DFT results

DFT-PBEsol predicts that Zr<sub>3</sub>GaSe [Cmcm, orthorhombic] has a unit cell volume (20 atoms) of 410.6 Å³ and a volume per atom of 20.53 Å³.

vdW-DF-cx predicts that PbClI [P3m1, trigonal] has a unit cell volume (3 atoms) of 108.4 Å³ and a volume per atom of 36.15 Å³.